First-principles data

* As2Be3Se2Si in #26: TASK theoretical excess of the least direct gap over the band gap in TASK 0.02 eV
* Nb3O10RbSr2 in #123: TASK theoretical excess of the least direct gap over the band gap in TASK 0.32 eV